When tetragonal NbCoNiAl in P4_2/mmc, tetragonal is calculated with SevenNet-l3i5 (machine-learned potential), the ΔE vs. F-43m order is -6.781 meV/atom.